{"formula": "Ba2LaLuAl2O8", "sg": "P2_1", "case": "temperature: 600", "xc": "Boltzmann equation in PET-MAD, on a structure that the potential relaxed and DFT didn't", "mean lattice thermal conductivity at 600 K by the Boltzmann equation in a learned potential [W/(m K)]": 1.04, "lattice thermal conductivity in its best direction at 600 K by the Boltzmann equation in a learned potential [W/(m K)]": 1.14, "lattice thermal conductivity in its worst direction at 600 K by the Boltzmann equation in a learned potential [W/(m K)]": 0.98, "ratio of the best direction's lattice thermal conductivity to the worst's at 600 K by the Boltzmann equation in a learned potential": 1.17, "mean lattice thermal conductivity with one isotope of each element at 600 K by the Boltzmann equation in a learned potential [W/(m K)]": 1.04, "mean width of the phonons, as a share of their frequency, at 600 K by the Boltzmann equation in a learned potential [%]": 7.17}